First-principles data

DFT-r2SCAN run on Ca3Ni2Ge3 [Cmcm] finished: Bader partial charge averaged over Ca sites = 1.35 e, Bader partial charge averaged over Ni sites = -0.60 e, Bader partial charge averaged over Ge sites = -0.95 e
r²SCAN+rVV10 shifted to the HSE06 gap run on Cs2ReI4Br2 [C2/m] finished: refractive index n (λ → ∞) = 2.15, high-frequency dielectric constant = 4.63, 589 nm refractive index = 2.39, long-wavelength Δn = 0.135, Δn at 589 nm = 0.299, direct absorption edge (α = 1 μm⁻¹) = 2.41 eV
DFT-r2SCAN run on a-W0.5Si0.11N0.39 (remark: a learned potential made the glass) finished: ρ (Kubo-Greenwood, 300 K) = 324 μΩ-cm
DFT-r2SCAN run on BaAg2SiS4 [I222] finished: max. longitudinal piezo coefficient e = 0.04 C/m², effective d33 along the optimum direction = 1.2 pC/N, largest shear component of the piezoelectric strain tensor = 9.6 pC/N, absolute value of the hydrostatic piezoelectric charge coefficient = 0.0 pC/N, maximum g33 over all directions = 12.2 mV m/N, maximum piezoelectric coupling k² for the thickness mode = 0.0 %
DFT-r2SCAN run on RbK2CmV2O8 [P-3m1] finished: principal EFG component Vzz at the Rb site = -2.96 ×10²¹ V/m², asymmetry parameter η of the Rb EFG tensor = 0.00, magnitude of the Rb quadrupole coupling constant = 9.57 MHz, maximum rubidium nuclear quadrupole resonance (NQR) frequency = 4.78 MHz, principal EFG component Vzz at the K site = -0.85 ×10²¹ V/m², asymmetry parameter η of the K EFG tensor = 0.00
DFT-r2SCAN run on La4InN [Cmcm] finished: imaginary part of the interband dielectric function at 0.5 eV = 53, imaginary part of the interband dielectric function at 0.75 eV = 37, imaginary part of the interband dielectric function at 1 eV = 30, imaginary part of the interband dielectric function at 1.25 eV = 25, imaginary part of the interband dielectric function at 1.5 eV = 27, imaginary part of the interband dielectric function at 2 eV = 18
r²SCAN with HSE06 band edges run on NiZn/AlGaN2(10-10) stack (remark: this method failed its lab check) finished: electron Schottky barrier = 2.04 eV, hole Schottky barrier = 2.14 eV
HSE06 with spin–orbit coupling run on Ag2SiSe3 [Cmc2_1] finished: undoped Seebeck coefficient α at 900 K (scattering rate ∝ DOS) = -818 μV K⁻¹
r²SCAN+U run on Co3(C2O4)(SeO3)2 [C2/m] finished: r.m.s. amplitude of vibration of selenium parallel to the a axis at 298 K = 0.080 Å, r.m.s. amplitude of vibration of selenium parallel to the b axis at 298 K = 0.101 Å, Se c-axis RMS displacement at 298 K = 0.084 Å, r.m.s. amplitude of vibration of oxygen parallel to the a axis at 298 K = 0.091 Å, r.m.s. amplitude of vibration of oxygen parallel to the b axis at 298 K = 0.120 Å, O c-axis RMS displacement at 298 K = 0.106 Å
DFT-r2SCAN run on VW2Al [Ama2] finished: reflectance at 450 nm = 56 %, reflectance at 550 nm = 56 %, reflectance at 633 nm = 57 %, reflectance at 650 nm = 58 %
DFT-r2SCAN run on MnPdS4 [Imma] finished: shear modulus = 27.3 GPa, modulus of elasticity = 69.4 GPa, Poisson's ratio ν = 0.27, mass per unit volume = 4.13 g cm⁻³, bulk modulus B = 50.3 GPa, universal anisotropy index (5G_V/GR + KV/KR − 6) = 0.45
DFT-HSE06 run on BaMoF7 [P2_1/c] finished: calculated Eg (direct) = 2.36 eV
r²SCAN+U run on Zn2Cr3O8 [P63mc] finished: lattice vibrational free energy at 50 K = 72 meV/atom, lattice vibrational free energy at 100 K = 71 meV/atom, lattice vibrational free energy at 200 K = 64 meV/atom, lattice vibrational free energy at 298 K = 50 meV/atom, lattice vibrational free energy at 600 K = -26 meV/atom, lattice vibrational free energy at 1000 K = -183 meV/atom
DFT-r2SCAN run on Ti2AlC MAX phase [P6_3/mmc] finished: real part ε1 of the complex permittivity for 633 nm light = 5.6, absorptive part ε2 of the complex permittivity for 633 nm light = 15
DFT-HSE06 run on PtCd [P4/nmm] finished: calculated electronic band gap = 0.00 eV
DFT-HSE06 run on HfIrCuAl [F-43m] finished: minimum optical phonon frequency ω_min at the Γ point (imaginary modes negative) = 95.08 cm⁻¹
r²SCAN with spin–orbit coupling run on SrSn2As2 [R-3m] (remark: The undoped crystal's own electrons and holes change the coefficient by 10 μV/K or more up to 10¹⁹ per cm³ at 300 K, up to 10²⁰ at 600 K and up to 10²⁰ at 900 K, and the second set's often at heavier doping and lower temperature too. Those values, of which some even have their sign reversed, hang on the gap, and on giving electrons and holes the same relaxation time. r2SCAN usually makes a gap too narrow. HSE06 gives these bands a gap of 0.03 eV) finished: a-axis electrical conductivity per relaxation time σ/τ of the undoped material at 300 K = 0.93 ×10¹⁸ per Ω m s, a-axis electrical conductivity per relaxation time σ/τ of the undoped material at 600 K = 4.8 ×10¹⁸ per Ω m s, a-axis electrical conductivity per relaxation time σ/τ of the undoped material at 900 K = 11 ×10¹⁸ per Ω m s, undoped electrical conductivity over relaxation time along the c axis at 300 K = 0.44 ×10¹⁸ per Ω m s, undoped electrical conductivity over relaxation time along the c axis at 600 K = 2.1 ×10¹⁸ per Ω m s, undoped electrical conductivity over relaxation time along the c axis at 900 K = 4.7 ×10¹⁸ per Ω m s
r²SCAN+rVV10 run on BaZrSe3 [Pm-3m] finished: principal EFG component Vzz at the Ba site = 0.00 ×10²¹ V/m², principal EFG component Vzz at the Zr site = 0.00 ×10²¹ V/m², principal EFG component Vzz at the Se site = 1.71 ×10²¹ V/m², asymmetry parameter η of the Se EFG tensor = 0.00
DFT-r2SCAN run on Zr3P(001) surface [P4_2/n], Zr (out of ZrP) termination above P (out of ZrP), Zr, Zr, Zr, Zr, ZrP, ZrP and Zr finished: mean tensile surface stress (τ11 + τ22)/2 = 1.6 N/m
DFT-r2SCAN run on Nb2Fe3Zn [P6_3/mmc] finished: imaginary part of the interband dielectric function at 3 eV = 18, imaginary part of the interband dielectric function at 5 eV = 8.3
DFT-r2SCAN run on La7Ru2Ga2 [Imm2] finished: ΔEf = -0.38 eV per atom
DFT-r2SCAN run on GdB12 [Fm-3m] finished: volume-specific absorption cross-section σ_abs/V of a small sphere in H₂O (400–700 nm) = 11 μm²/μm³, volume-specific absorption cross-section σ_abs/V of a small sphere in H₂O (700–1350 nm) = 15 μm²/μm³
DFT-PBEsol run on Cd2Mg2STeSe2 [Amm2] finished: ΔEf = -0.82 eV per atom
HSE06+D3(BJ) run on ordered AtBr2.5Cl0.5 [Cm] (remark: doubtful: it relaxed to a cell whose proportions differ from the given one's by over 8%) finished: atomic volume = 34.3 Å³/atom